DFT results

compound & space group & functional & bulk modulus [GPa] & expt. \\
\hline
cubic Laves phase YAl$_{2}$ & - & PET-OMAD, Reuss's bound at 300 K, on a structure that the potential relaxed and DFT didn't & 72 & bulk modulus 80 GPa \\
tetragonal Zn$_{3}$BeS$_{4}$ & #121 & r²SCAN & 83 & - \\